Task: estimate the r²SCAN with HSE06 band edges result for rock-salt SrO (remark: only lower bounds).
Answer: p type limit above valence band 0.15 eV and n type limit below conduction band -0.43 eV

Task: estimate the r²SCAN with HSE06 band edges result for BaSi(PO4)2 [C2/m] (remark: only lower bounds).
Answer: p type limit above valence band 0.70 eV and n type limit below conduction band 2.64 eV

Task: estimate the r²SCAN with HSE06 band edges result for Ag$_{5}$(PO$_{4}$)Se [P4/nmm, #129].
Answer: p type limit above valence band 0.18 eV and n type limit below conduction band -0.18 eV

Q: What does r²SCAN with HSE06 band edges give for orthorhombic perovskite CaZrS$_{3}$?
A: The p type limit above valence band is 0.93 eV and the n type limit below conduction band is -0.28 eV.

Q: What does r²SCAN with HSE06 band edges give for half-Heusler YPdBi [F-43m]?
A: The p type limit above valence band is -1.57 eV and the n type limit below conduction band is -0.61 eV.